DFT results

Q: What does PET-MAD-S 1.6 (machine-learned potential) give for Y<sub>4</sub>TeS<sub>3</sub> [Cmmm]?
A: The unit-cell volume is 370.1 Å³ and the number of formula units Z is 2.